Computed values

VNiPd (space group Pmmm)
functional: r²SCAN
principal component of the electric field gradient at the nickel site: 2.98 ×10²¹ V/m²
EFG asymmetry parameter η at the Ni site: 0.84
magnitude of the Ni quadrupole coupling constant: 11.7 MHz
highest zero-field quadrupole resonance frequency of the Ni nuclei: 6.50 MHz
principal component of the electric field gradient at the palladium site: -4.31 ×10²¹ V/m²
EFG asymmetry parameter η at the Pd site: 0.84

PdTa12Mo11O48 (space group Fmm2)
functional: r²SCAN+U
density: 7.88 g cm⁻³